First-principles data

With r2SCAN-L, we obtain for tetragonal Mg$_4$LaCd in #123 a cell volume (6 atoms) of 145.6 Å³.
With r2SCAN meta-GGA, we obtain for Ti3Sn in Cmcm a cell volume of 284.8 Å³ and a number of formula units Z of 4.
With r2SCAN meta-GGA, we obtain for monoclinic La$_3$Co$_4$Ga$_2$ in #12 a cell volume (Z = 2) of 361.8 Å³ and a volume per atom of 20.10 Å³.
Calculations on BaAuAl6 in P4/mmm with rSCAN yield a cell volume (Z = 1) of 169.8 Å³.
With r2SCAN+rVV10, we obtain for scheelite lithium yttrium tetrafluoride a cell volume (24 atoms) of 282.0 Å³.
Calculations on Pt3Ni2Al3 in P4mm with PET-OMat-S (machine-learned potential) yield a cell volume of 112.1 Å³, a number of formula units Z of 1 and a volume per atom of 14.02 Å³.
Calculations on tetragonal Tl$_2$Ga$_2$AlAs$_5$ in #119 with r2SCAN+SOC yield a cell volume of 510.7 Å³ and a number of atoms in the cell of 20.
With r2SCAN meta-GGA, we obtain for orthorhombic SrPdPt$_2$O$_6$ in #65 a cell volume of 247.8 Å³ and a number of atoms in the cell of 20.
With DFT (PBEsol), we obtain for MgCdZn2O4 in Cmmm a cell volume (16 atoms) of 166.9 Å³.
With PET-OMat-S (machine-learned potential), we obtain for monoclinic BaNiSiGe in #6 a cell volume (8 atoms) of 170.7 Å³.
Calculations on PbHg3S4 in R3m with DFT (PBEsol) yield a cell volume (hexagonal axes, 24 atoms) of 660.4 Å³.
Calculations on strontium-intercalated graphite (SrC$_6$) with r2SCAN+rVV10 yield a cell volume of 158.5 Å³, a number of atoms in the cell of 14 and a volume per atom of 11.32 Å³.